| compound | space group | method | unit-cell volume [Å³] | number of atoms in the cell | volume per atom [Å³] |
|---|---|---|---|---|---|
| C3Ta3Ti2W | #156 | PET-OMAD-S (machine-learned potential) | 117.4 | 9 | 13.05 |